At the PBEsol+DMFT level, ZrTiAs [I4/mmm] (at 5 GPa) shows a Sommerfeld parameter γ of 4.170 mJ/(mol K²).